Computed values

crystal, space group, theory, remark, result
Si4GeSn3, Cm, SevenNet-l3i5 (machine-learned potential), -, unit-cell volume 414.6 Å³; number of formula units Z 2
CsRbAgBi, P2₁/m, MS0, -, unit-cell volume 341.1 Å³; number of atoms in the cell 8
In₅Cu, P-3m1, r²SCAN, -, unit-cell volume 141.7 Å³; number of formula units Z 1
ScGa₄AlP₆, P3m1, HISS, -, unit-cell volume (12 atoms) 251.8 Å³
Tl₂Te, R-3m, r2SCAN+rVV10, -, "unit-cell volume (hexagonal axes, Z = 3) 329.3 Å³"
Tl₂ZnBr₄, P2₁/m, r2SCAN+rVV10, -, unit-cell volume 443.1 Å³; number of atoms in the cell 14
BaPt2BiSb, P21/m, r2SCAN+rVV10, -, unit-cell volume 250.7 Å³; number of atoms in the cell 10
MgIn₅Nb₆O₂₄, P-1, r²SCAN, -, unit-cell volume (72 atoms) 866.9 Å³
CsRbZnTiO4, I-4, r²SCAN, -, unit-cell volume (16 atoms) 287.5 Å³
Fe6CoMn2Ni3, P4mm, GGA-PBEsol, doubtful, unit-cell volume (Z = 1) 127.3 Å³
BaCuZn₂, Cmcm, r²SCAN, -, unit-cell volume 362.7 Å³; number of atoms in the cell 16
CsB₃C₅, Amm2, SevenNet-l3i5 (machine-learned potential), -, unit-cell volume 279.8 Å³; number of formula units Z 2; volume per atom 15.54 Å³
Nb₇Pt, F4₁32, r²SCAN, -, unit-cell volume (64 atoms) 1139 Å³
Ba₅P₅I₃, C2/m, r2SCAN+rVV10, -, unit-cell volume 1826 Å³; number of atoms in the cell 52; volume per atom 35.11 Å³
LaMnNi₂, R-3m, r²SCAN, -, "unit-cell volume (hexagonal axes, Z = 3) 221.3 Å³; volume per atom 18.44 Å³"
K₂S₂O₆, P6₃mc, GGA-PBE, -, unit-cell volume (20 atoms) 364.2 Å³